According to HSE06, K2TaNbO6 [P4/mmm] has a cell volume of 126.4 Å³ and a number of atoms in the cell of 10.
According to PBEsol, Hf2WTiC4 [R3m] has a cell volume (hexagonal axes, Z = 3) of 266.1 Å³ and a volume per atom of 11.09 Å³.
At the PBE0 level, RbSbO3 [R-3] shows a cell volume (hexagonal axes, Z = 6) of 500.1 Å³ and a volume per atom of 16.67 Å³.
According to r2SCAN, AuAsS4 [C2/c] has a cell volume of 588.7 Å³ and a number of atoms in the cell of 24.
At the MACE-MPA-0 (machine-learned potential) level, KTlCl2 [P-3m1] shows a cell volume of 136.6 Å³ and a number of formula units Z of 1.
At the r2SCAN level, CsRbAuI [F-43m] shows a cell volume of 676.8 Å³ and a number of atoms in the cell of 16.
At the r2SCAN level, Y2BiInTa2O12 [P2/c] shows a cell volume of 454.3 Å³ and a number of atoms in the cell of 36.
At the HSE06+D3 level, MgCr2O4 [Cmcm] shows a cell volume of 254.2 Å³ and a number of formula units Z of 4.
At the r2SCAN level, Sc4Zn3Al [R-3m] shows a cell volume (hexagonal axes) of 448.8 Å³ and a number of atoms in the cell of 24.
According to PET-OMat-S (machine-learned potential), TlGaBi2 [P4/mmm] has a cell volume (Z = 1) of 118.3 Å³.
At the SevenNet-0 (machine-learned potential) level, fct FePt shows a cell volume of 28.10 Å³, a number of atoms in the cell of 2 and a volume per atom of 14.05 Å³.
According to PBE, SiO2 [Ima2] has a cell volume of 426.6 Å³, a number of atoms in the cell of 24 and a volume per atom of 17.78 Å³.